Ga₄Sb₃As (I4̄2m)
functional: r2SCAN+rVV10 and r2SCAN
largest longitudinal component of the piezoelectric stress tensor in any direction: 0.27 C/m2
maximum d33 over all directions: 2.9 pC/N
largest shear piezoelectric strain coefficient: 5.0 pC/N
absolute hydrostatic piezoelectric constant dh: 0.0 pC/N
maximum longitudinal g coefficient: 20.3 mV m/N
highest thickness coupling coefficient k_t²: 0.4 %

PtSi₃P₂ (P1)
functional: r2SCAN
largest longitudinal component of the piezoelectric stress tensor in any direction: 0.32 C/m2
maximum d33 over all directions: 1.5 pC/N
largest shear piezoelectric strain coefficient: 2.4 pC/N
absolute hydrostatic piezoelectric constant dh: 0.2 pC/N
maximum longitudinal g coefficient: 9.3 mV m/N
highest thickness coupling coefficient k_t²: 0.2 %